At the r²SCAN+rVV10 level, CoThBr [#164] shows a nearest neighbours (Co–Co) of 2.27 Å, a nearest neighbours (Co–Th) of 2.93 Å and a nearest neighbours (Th–Br) of 3.11 Å.
At the r²SCAN level, the Sc2In (21-30) surface [#194] shows a surface energy of 1.28 J/m².
According to r²SCAN, Na3OsO5 [#152] has a gap slope with pressure of -2.9 meV/GPa, a computed gap slope with log volume of 0.15 eV, a computed least direct gap slope with log volume of 0.15 eV, a log moment slope with log volume of 0.08 and a hydrostatic bulk modulus of 50.2 GPa.
At the HSE level, Tl5PaTe4 [#12] shows a computed band gap of 0.00 eV.
At the r²SCAN level, GdCu3(OH)6Cl3 [#164] shows a nearest neighbours (O–H) of 0.98 Å, a nearest neighbours (Cu–O) of 1.97 Å, a nearest neighbours (H–Cl) of 2.33 Å and a nearest neighbours (Gd–O) of 2.40 Å.
At the HSE level, Nb2Pt3S8 [Pbam] shows a computed least direct gap of 1.15 eV, a computed band gap with spin-orbit coupling of 0.89 eV and a computed least direct gap with spin-orbit coupling of 1.11 eV.
At the r²SCAN level, monoclinic Bi4Ti3O12 (for T = 300 K) shows a median free path (heat carriers) of 2.2 nm, a median speed (heat carriers) of 1.6 km/s and a median lifetime (heat carriers) of 2.1 ps.
At the r²SCAN level, Ti8FeAg3 [P4/mmm] shows a mean Bader basin volume (Ti) of 13.7 Å³, a mean Bader basin volume (Fe) of 17.5 Å³ and a mean Bader basin volume (Ag) of 21.9 Å³.